crystal	space group	case	method	remark	result
Ag4P2S7	C2/c	Br on S's site, site 8f at 0.0 0.37 0.6, in the growth that favours it most	r2SCAN with HSE06 band edges	-	formation energy with Fermi level at valence band top (charge +1) 0.28 eV; formation energy with Fermi level at valence band top (charge -1) 3.19 eV
tetragonal ordered MgTe₀.₂₅Se₀.₅S₀.₂₅	#115	fluorine on the tellurium site, in the growth environment that most promotes this defect	r2SCAN+rVV10 with HSE06 band edges	-	formation energy with Fermi level at valence band top (charge +1) -0.46 eV; formation energy with Fermi level at valence band top (charge 0) 1.27 eV; formation energy with Fermi level at valence band top (charge -1) 3.63 eV
LaMg3Bi3	R-3	interstitial Bi, in the growth that favours it most	r2SCAN+rVV10 with HSE06 band edges	further charges may be stable	formation energy with Fermi level at valence band top (charge +3) 0.29 eV; formation energy with Fermi level at valence band top (charge +2) 0.77 eV; formation energy with Fermi level at valence band top (charge +1) 1.53 eV; formation energy with Fermi level at valence band top (charge 0) 2.23 eV; formation energy with Fermi level at valence band top (charge -2) 3.80 eV
monoclinic Bi₂Te₃	#12	bismuth vacancy defect, Wyckoff position 4i (0.02, 0, 0.29), at the chemical potential limit that most favours the defect	r2SCAN+rVV10 with HSE06 band edges	-	formation energy with Fermi level at valence band top (charge +1) 0.20 eV; formation energy with Fermi level at valence band top (charge 0) 0.73 eV; formation energy with Fermi level at valence band top (charge -1) 0.99 eV; formation energy with Fermi level at valence band top (charge -2) 1.83 eV; formation energy with Fermi level at valence band top (charge -3) 1.87 eV
trigonal BaNbSbO₆	#163	interstitial hydrogen, in the growth environment that most promotes this defect	r2SCAN with HSE06 band edges	further charges may be stable	formation energy with Fermi level at valence band top (charge +1) -2.53 eV; formation energy with Fermi level at valence band top (charge 0) 1.02 eV; formation energy with Fermi level at valence band top (charge -1) 5.33 eV
Ba3Sn2P4	P21/c	Ba vacancy, site 4e at 0.23 0.06 0.55, in the growth that favours it most	r2SCAN+rVV10 with HSE06 band edges	further charges may be stable	formation energy with Fermi level at valence band top (charge +1) 2.73 eV; formation energy with Fermi level at valence band top (charge 0) 3.06 eV; formation energy with Fermi level at valence band top (charge -2) 3.74 eV
orthorhombic Mg₂CdS₃	#43	aluminum on the magnesium site, under growth conditions most conducive to the defect, on the 8a site at (0, 0, 0)	r2SCAN with HSE06 band edges	-	formation energy with Fermi level at valence band top (charge +1) -2.41 eV; formation energy with Fermi level at valence band top (charge 0) 1.09 eV; formation energy with Fermi level at valence band top (charge -1) 5.31 eV
rhombohedral ZnInGaO₄	#160	iron on the gallium site, in the growth environment that most promotes this defect	r2SCAN with HSE06 band edges	-	formation energy with Fermi level at valence band top (charge +1) -1.27 eV; formation energy with Fermi level at valence band top (charge 0) 0.09 eV; formation energy with Fermi level at valence band top (charge -1) 3.99 eV
monoclinic InNbO₄	-	indium vacancy defect, in the growth environment that most promotes this defect	r2SCAN with HSE06 band edges	further charges may be stable	formation energy with Fermi level at valence band top (charge +2) 2.59 eV; formation energy with Fermi level at valence band top (charge +1) 3.99 eV; formation energy with Fermi level at valence band top (charge 0) 5.94 eV; formation energy with Fermi level at valence band top (charge -1) 7.43 eV; formation energy with Fermi level at valence band top (charge -2) 9.07 eV
orthorhombic Cu₂SiSeS₂	#44	nitrogen on the sulfur site, in the growth environment that most promotes this defect	r2SCAN with HSE06 band edges	further charges may be stable	formation energy with Fermi level at valence band top (charge -1) 3.11 eV
orthorhombic FeS₂	-	nitrogen on the sulfur site, in the growth environment that most promotes this defect	r2SCAN with HSE06 band edges	-	formation energy with Fermi level at valence band top (charge +1) 2.52 eV; formation energy with Fermi level at valence band top (charge 0) 3.17 eV; formation energy with Fermi level at valence band top (charge -1) 4.22 eV
monoclinic AgGeSiP₃	#8	strontium on the silver site, in the growth environment that most promotes this defect	r2SCAN with HSE06 band edges	further charges may be stable	formation energy with Fermi level at valence band top (charge +1) 2.52 eV; formation energy with Fermi level at valence band top (charge -1) 2.71 eV
ZnSnSb2	I-42d	Sb vacancy, in the growth that favours it most	r2SCAN+rVV10 with HSE06 band edges	-	formation energy with Fermi level at valence band top (charge 0) 1.67 eV; formation energy with Fermi level at valence band top (charge -1) 1.69 eV
ZnInAsTe	R3m	Te vacancy, in the growth that favours it most	r2SCAN+rVV10 with HSE06 band edges	further charges may be stable	formation energy with Fermi level at valence band top (charge +2) 0.89 eV; formation energy with Fermi level at valence band top (charge +1) 1.61 eV; formation energy with Fermi level at valence band top (charge 0) 2.07 eV
SrSc2S4	Pnma	Sr on Sc's site, site 4c at 0.06 0.25 0.39, in the growth that favours it most	r2SCAN with HSE06 band edges	further charges may be stable	formation energy with Fermi level at valence band top (charge +1) 2.37 eV; formation energy with Fermi level at valence band top (charge 0) 1.69 eV; formation energy with Fermi level at valence band top (charge -1) 1.98 eV
pyrochlore Y₂Ge₂O₇	#227	interstitial germanium, in the growth environment that most promotes this defect	r2SCAN with HSE06 band edges	further charges may be stable	formation energy with Fermi level at valence band top (charge +4) -6.26 eV; formation energy with Fermi level at valence band top (charge 0) 8.01 eV
CaAl2O4	P21/m	interstitial Ca, in the growth that favours it most	r2SCAN with HSE06 band edges	further charges may be stable	formation energy with Fermi level at valence band top (charge +2) -4.75 eV
tetragonal PrOBr	#129	oxygen-on-bromine antisite defect, in the growth environment that most promotes this defect	r2SCAN+rVV10 with HSE06 band edges	-	formation energy with Fermi level at valence band top (charge 0) 1.93 eV; formation energy with Fermi level at valence band top (charge -1) 4.00 eV
CaYCuTeSe2	Cmcm	Te vacancy, in the growth that favours it most	r2SCAN+rVV10 with HSE06 band edges	further charges may be stable	formation energy with Fermi level at valence band top (charge +2) 2.09 eV; formation energy with Fermi level at valence band top (charge +1) 2.65 eV; formation energy with Fermi level at valence band top (charge 0) 2.92 eV
hexagonal ordered W₀.₅Mo₀.₅Se₂	#187	selenium vacancy defect, 2g site at (0, 0, 0.37), under growth conditions most favorable to the defect	r2SCAN+rVV10 with HSE06 band edges	-	formation energy with Fermi level at valence band top (charge 0) 2.16 eV; formation energy with Fermi level at valence band top (charge -1) 3.09 eV; formation energy with Fermi level at valence band top (charge -2) 4.78 eV
rhombohedral BaGeF₆	#166	interstitial fluorine, in the growth environment that most promotes this defect	r2SCAN with HSE06 band edges	-	formation energy with Fermi level at valence band top (charge +1) 1.12 eV; formation energy with Fermi level at valence band top (charge 0) 2.39 eV; formation energy with Fermi level at valence band top (charge -1) 5.73 eV
tetragonal SrWO₄	#125	samarium on the strontium site, in the growth environment that most promotes this defect	r2SCAN with HSE06 band edges	further charges may be stable	formation energy with Fermi level at valence band top (charge +1) -3.58 eV; formation energy with Fermi level at valence band top (charge 0) 0.66 eV
orthorhombic MgBeO₂	#33	aluminum on the magnesium site, in the growth environment that most promotes this defect	r2SCAN with HSE06 band edges	-	formation energy with Fermi level at valence band top (charge +1) -4.55 eV; formation energy with Fermi level at valence band top (charge 0) 1.88 eV; formation energy with Fermi level at valence band top (charge -1) 9.14 eV